DFT results

According to r²SCAN+D3, 3R-copper(I) gallium oxide (remark: the highest of several in any direction) has a LO phonon at Γ of 765 cm⁻¹.